First-principles data

* Cu$_2$Ag in P6$_3$/mmc, hexagonal: HSE06 hybrid DFT (remark: doubtful: it includes the strain energy of another functional's geometry) energy of formation 0.2 eV/atom
* Tl$_2$BaCdBr$_2$F$_4$ in P4/nmm, tetragonal: r2SCAN+rVV10 energy of formation -2.3 eV/atom
* Ca$_2$YAg$_9$ in R-3m, rhombohedral: r2SCAN meta-GGA energy of formation -0.2 eV/atom
* Mn$_4$AuSiC$_2$ in P-6m2, hexagonal: r2SCAN meta-GGA energy of formation -0.1 eV/atom
* Pb$_2$TiSnO$_6$ in Pmm2, orthorhombic: HSE06 hybrid DFT energy of formation -1.9 eV/atom
* MnPdCl$_6$ in R-3, rhombohedral: HSE06 hybrid DFT energy of formation -0.8 eV/atom
* InAsO$_4$ in Cmcm, orthorhombic: r2SCAN+rVV10 energy of formation -1.6 eV/atom; vs measured: InAsO4 (phase not stated): formation enthalpy -233.8 kcal/mol (298 K)
* C$_{11}$H$_{12}$N$_4$O$_3$S in P-1, triclinic: r2SCAN+rVV10 energy of formation -0.2 eV/atom
* Ta$_3$W$_5$ in P4/mmm, tetragonal: SCAN+rVV10 energy of formation -0.1 eV/atom
* CaNa$_2$S$_2$ in P-3m1, trigonal: mBEEF (remark: doubtful: it includes the strain energy of another functional's geometry) energy of formation -1.7 eV/atom
* TlF$_2$ in R-3m, rhombohedral: r2SCAN meta-GGA energy of formation -2.0 eV/atom
* Sr$_2$MnHfS$_5$ in Cmc2$_1$, orthorhombic: r2SCAN meta-GGA energy of formation -1.9 eV/atom
* RuPS in P2$_1$/c, monoclinic: r2SCAN meta-GGA energy of formation -0.7 eV/atom
* In$_3$GaP$_4$ in P-43m, cubic: r2SCAN+rVV10 energy of formation -0.4 eV/atom
* Al2SiO5 in Pnnm: r2SCAN+rVV10 energy of formation -3.2 eV/atom; vs measured: formation enthalpy -2589.7 kJ/mol (andalusite, 298 K)
* In$_4$PAs$_2$Sb in I-4, tetragonal: BLYP+D3 (remark: doubtful: it includes the strain energy of another functional's geometry) energy of formation -0.3 eV/atom